- tetragonal LaNb<sub>2</sub>Ge<sub>2</sub> in No. 139: r2SCAN meta-GGA EFG tensor eigenvalue V<sub>zz</sub> for La -9.15 ×10²¹ V/m², EFG asymmetry parameter η at the La site 0.00, magnitude of e²qQ/h at the La site 45.6 MHz, highest nuclear quadrupole resonance frequency of lanthanum 9.76 MHz, EFG tensor eigenvalue V<sub>zz</sub> for Nb 2.88 ×10²¹ V/m², EFG asymmetry parameter η at the Nb site 0.00
- CuPtSbS2 in Cmc21: r2SCAN meta-GGA EFG tensor eigenvalue V<sub>zz</sub> for Cu 1.97 ×10²¹ V/m², EFG asymmetry parameter η at the Cu site 0.74, magnitude of e²qQ/h at the Cu site 10.5 MHz, highest nuclear quadrupole resonance frequency of copper 5.71 MHz, EFG tensor eigenvalue V<sub>zz</sub> for Sb 24.2 ×10²¹ V/m², EFG asymmetry parameter η at the Sb site 0.11
- monoclinic HfTi<sub>2</sub>Au<sub>6</sub> in No. 12: r2SCAN meta-GGA EFG tensor eigenvalue V<sub>zz</sub> for Ti -1.44 ×10²¹ V/m², EFG asymmetry parameter η at the Ti site 0.76
- monoclinic Ba<sub>2</sub>SnIr<sub>3</sub>O<sub>12</sub> in No. 5: r2SCAN meta-GGA EFG tensor eigenvalue V<sub>zz</sub> for Ba 3.57 ×10²¹ V/m², EFG asymmetry parameter η at the Ba site 0.77, magnitude of e²qQ/h at the Ba site 20.4 MHz, highest nuclear quadrupole resonance frequency of barium 11.1 MHz, EFG tensor eigenvalue V<sub>zz</sub> for Sn 7.13 ×10²¹ V/m², EFG asymmetry parameter η at the Sn site 0.54
- tetragonal ordered Hf<sub>0.5</sub>Zr<sub>0.5</sub>Rh<sub>2</sub>Zn in No. 123: r2SCAN meta-GGA EFG tensor eigenvalue V<sub>zz</sub> for Zr 0.28 ×10²¹ V/m², EFG asymmetry parameter η at the Zr site 0.00, magnitude of e²qQ/h at the Zr site 1.18 MHz, highest nuclear quadrupole resonance frequency of zirconium 0.355 MHz, EFG tensor eigenvalue V<sub>zz</sub> for Rh 0.41 ×10²¹ V/m², EFG asymmetry parameter η at the Rh site 0.55
- cubic Ti<sub>4</sub>Ru<sub>7</sub>Ge<sub>6</sub> in No. 229: r2SCAN meta-GGA EFG tensor eigenvalue V<sub>zz</sub> for Ti 8.13 ×10²¹ V/m², EFG asymmetry parameter η at the Ti site 0.00, magnitude of e²qQ/h at the Ti site 48.5 MHz, highest nuclear quadrupole resonance frequency of titanium 10.4 MHz, EFG tensor eigenvalue V<sub>zz</sub> for Ge -3.32 ×10²¹ V/m², EFG asymmetry parameter η at the Ge site 0.00
- orthorhombic BaAu<sub>2</sub>SnSe<sub>4</sub> in No. 23: r²SCAN+rVV10 EFG tensor eigenvalue V<sub>zz</sub> for Se -27.2 ×10²¹ V/m², EFG asymmetry parameter η at the Se site 0.77
- orthorhombic SrPd<sub>2</sub>Si<sub>2</sub> in No. 70: r2SCAN meta-GGA EFG tensor eigenvalue V<sub>zz</sub> for Sr -3.10 ×10²¹ V/m², EFG asymmetry parameter η at the Sr site 0.70, magnitude of e²qQ/h at the Sr site 22.9 MHz, highest nuclear quadrupole resonance frequency of strontium 3.66 MHz, EFG tensor eigenvalue V<sub>zz</sub> for Pd -4.59 ×10²¹ V/m², EFG asymmetry parameter η at the Pd site 0.89
- Ni5O4(AsO4)2 in C2: r²SCAN+U EFG tensor eigenvalue V<sub>zz</sub> for As 3.64 ×10²¹ V/m², EFG asymmetry parameter η at the As site 0.81, magnitude of e²qQ/h at the As site 27.4 MHz, highest nuclear quadrupole resonance frequency of arsenic 15.1 MHz
- rhombohedral MgZrZn<sub>17</sub> in No. 160: r2SCAN meta-GGA EFG tensor eigenvalue V<sub>zz</sub> for Mg 1.05 ×10²¹ V/m², EFG asymmetry parameter η at the Mg site 0.00, magnitude of e²qQ/h at the Mg site 5.04 MHz, highest nuclear quadrupole resonance frequency of magnesium 1.51 MHz, EFG tensor eigenvalue V<sub>zz</sub> for Zr 1.65 ×10²¹ V/m², EFG asymmetry parameter η at the Zr site 0.00
- tetragonal La<sub>2</sub>IrPtZn in No. 129: r2SCAN meta-GGA EFG tensor eigenvalue V<sub>zz</sub> for Zn -1.34 ×10²¹ V/m², EFG asymmetry parameter η at the Zn site 0.00, magnitude of e²qQ/h at the Zn site 3.97 MHz, highest nuclear quadrupole resonance frequency of zinc 1.19 MHz
- hexagonal Ca<sub>3</sub>RhIn<sub>3</sub>Sn<sub>2</sub> in No. 189: r2SCAN meta-GGA EFG tensor eigenvalue V<sub>zz</sub> for Ca 0.65 ×10²¹ V/m², EFG asymmetry parameter η at the Ca site 0.73, magnitude of e²qQ/h at the Ca site 0.641 MHz, highest nuclear quadrupole resonance frequency of calcium 0.129 MHz, EFG tensor eigenvalue V<sub>zz</sub> for Rh 2.64 ×10²¹ V/m², EFG asymmetry parameter η at the Rh site 0.00
- InSn2Te4 in I-42d: r²SCAN+rVV10 EFG tensor eigenvalue V<sub>zz</sub> for In 12.2 ×10²¹ V/m², EFG asymmetry parameter η at the In site 0.00, magnitude of e²qQ/h at the In site 228 MHz, highest nuclear quadrupole resonance frequency of indium 38.1 MHz, EFG tensor eigenvalue V<sub>zz</sub> for Sn 2.05 ×10²¹ V/m², EFG asymmetry parameter η at the Sn site 0.35
- tetragonal ZrNb<sub>4</sub>Mn<sub>5</sub> in No. 123: r2SCAN meta-GGA EFG tensor eigenvalue V<sub>zz</sub> for Zr -4.83 ×10²¹ V/m², EFG asymmetry parameter η at the Zr site 0.00, magnitude of e²qQ/h at the Zr site 20.5 MHz, highest nuclear quadrupole resonance frequency of zirconium 6.16 MHz
- SrSeF6 in R-3m: r2SCAN meta-GGA EFG tensor eigenvalue V<sub>zz</sub> for Sr 2.76 ×10²¹ V/m², EFG asymmetry parameter η at the Sr site 0.00, magnitude of e²qQ/h at the Sr site 20.4 MHz, highest nuclear quadrupole resonance frequency of strontium 3.40 MHz, EFG tensor eigenvalue V<sub>zz</sub> for Se 0.34 ×10²¹ V/m², EFG asymmetry parameter η at the Se site 0.01
- monoclinic Na<sub>2</sub>ZnPt<sub>2</sub>O<sub>6</sub> in No. 12: r2SCAN meta-GGA EFG tensor eigenvalue V<sub>zz</sub> for Na -0.59 ×10²¹ V/m², EFG asymmetry parameter η at the Na site 0.04, magnitude of e²qQ/h at the Na site 1.48 MHz, highest nuclear quadrupole resonance frequency of sodium 0.739 MHz, EFG tensor eigenvalue V<sub>zz</sub> for Zn 4.59 ×10²¹ V/m², EFG asymmetry parameter η at the Zn site 0.69
- RbCaCrCl6 in P-31c: r²SCAN+U+rVV10 EFG tensor eigenvalue V<sub>zz</sub> for Rb -2.45 ×10²¹ V/m², EFG asymmetry parameter η at the Rb site 0.00, magnitude of e²qQ/h at the Rb site 7.90 MHz, highest nuclear quadrupole resonance frequency of rubidium 3.95 MHz, EFG tensor eigenvalue V<sub>zz</sub> for Ca 1.43 ×10²¹ V/m², EFG asymmetry parameter η at the Ca site 0.00
- rhombohedral Sc<sub>8</sub>O<sub>3</sub>N<sub>5</sub> in No. 166: r2SCAN meta-GGA EFG tensor eigenvalue V<sub>zz</sub> for O 0.62 ×10²¹ V/m², EFG asymmetry parameter η at the O site 0.32, magnitude of e²qQ/h at the O site 0.383 MHz, highest nuclear quadrupole resonance frequency of oxygen 0.113 MHz
- tetragonal ordered Ta<sub>0.2</sub>Nb<sub>0.8</sub>Rh in No. 123: r2SCAN meta-GGA EFG tensor eigenvalue V<sub>zz</sub> for Ta -0.60 ×10²¹ V/m², EFG asymmetry parameter η at the Ta site 0.00, magnitude of e²qQ/h at the Ta site 46.3 MHz, highest nuclear quadrupole resonance frequency of tantalum 9.92 MHz
- cubic Cu<sub>3</sub>B<sub>7</sub>O<sub>13</sub>Br in No. 219: r²SCAN+U EFG tensor eigenvalue V<sub>zz</sub> for Cu -20.6 ×10²¹ V/m², EFG asymmetry parameter η at the Cu site 0.00, magnitude of e²qQ/h at the Cu site 110 MHz, highest nuclear quadrupole resonance frequency of copper 54.9 MHz, EFG tensor eigenvalue V<sub>zz</sub> for Br 0.005 ×10²¹ V/m², EFG asymmetry parameter η at the Br site 0.00
- LaCo2Al2B in P4/mmm: r2SCAN meta-GGA EFG tensor eigenvalue V<sub>zz</sub> for B 1.71 ×10²¹ V/m², EFG asymmetry parameter η at the B site 0.00, magnitude of e²qQ/h at the B site 1.68 MHz, highest nuclear quadrupole resonance frequency of boron 0.838 MHz
- cubic Cs<sub>2</sub>CdGeCl<sub>6</sub> in No. 225: r²SCAN+rVV10 EFG tensor eigenvalue V<sub>zz</sub> for Cs 0.00 ×10²¹ V/m², EFG tensor eigenvalue V<sub>zz</sub> for Cd 0.00 ×10²¹ V/m², EFG tensor eigenvalue V<sub>zz</sub> for Ge 0.00 ×10²¹ V/m², EFG tensor eigenvalue V<sub>zz</sub> for Cl 12.7 ×10²¹ V/m², EFG asymmetry parameter η at the Cl site 0.00, magnitude of e²qQ/h at the Cl site 25.0 MHz
- hexagonal TaCoAs in No. 189: r2SCAN meta-GGA EFG tensor eigenvalue V<sub>zz</sub> for Ta -17.1 ×10²¹ V/m², EFG asymmetry parameter η at the Ta site 0.18, magnitude of e²qQ/h at the Ta site 1312 MHz, highest nuclear quadrupole resonance frequency of tantalum 280 MHz, EFG tensor eigenvalue V<sub>zz</sub> for Co 0.98 ×10²¹ V/m², EFG asymmetry parameter η at the Co site 0.35
- orthorhombic Mo<sub>2</sub>RuAl in No. 71: r2SCAN meta-GGA EFG tensor eigenvalue V<sub>zz</sub> for Mo 1.30 ×10²¹ V/m², EFG asymmetry parameter η at the Mo site 0.55, magnitude of e²qQ/h at the Mo site 0.691 MHz, highest nuclear quadrupole resonance frequency of molybdenum 0.197 MHz, EFG tensor eigenvalue V<sub>zz</sub> for Ru -6.62 ×10²¹ V/m², EFG asymmetry parameter η at the Ru site 0.77